Computed values

We ran HSE06 on CuSn(BO₃)₂ [P1̄, no. 2] and found that its calculated least direct gap is 4.10 eV and its calculated band gap with spin-orbit coupling is 4.05 eV. When InGeTe [R3̄m, no. 166] is calculated with HSE06, the calculated least direct gap is 0.19 eV, the density is 5.29 g/cm³ and the energy above competing phases is 38 meV/atom. We ran r2SCAN on Cs2GeF6 [Fm-3m] and found that its calculated least direct gap is 7.37 eV. We ran r2SCAN+D4 on CsB₃O₅ [P2₁2₁2₁, no. 19] and found that its calculated least direct gap is 6.20 eV. Experiment gives CsB3O5 (P212121) an optical gap of 7.42 eV (absorption edge). When GaSn₄Sb₅ [R3m, no. 160] is calculated with HSE06, the calculated least direct gap is 0.87 eV, the calculated band gap with spin-orbit coupling is 0.33 eV and the calculated least direct gap with spin-orbit coupling is 0.72 eV. When RbBiMnF₆ [P312, no. 149] is calculated with HSE06, the calculated least direct gap is 4.76 eV and the calculated band gap with spin-orbit coupling is 4.19 eV. When NiPtSnO₆ [P4₂nm, no. 102] is calculated with HSE06, the calculated least direct gap is 0.58 eV. When C₉H₆F₃N [P2₁/c, no. 14] is calculated with r2SCAN+rVV10, the calculated least direct gap is 4.58 eV. When PtSnTe [P2₁3, no. 198] is calculated with HSE06, the calculated least direct gap is 0.52 eV and the calculated band gap with spin-orbit coupling is 0.28 eV. We ran HSE06 on C₈H₁₂FeN₂O₄S [Pmc2₁, no. 26] and found that its calculated least direct gap is 3.93 eV. When In₂Sn₂O₅ [C2/c, no. 15] is calculated with r2SCAN+rVV10, the calculated least direct gap is 2.46 eV. When Pb₂Be₄O₇ [P6₃mc, no. 186] is calculated with HSE06, the calculated least direct gap is 4.25 eV.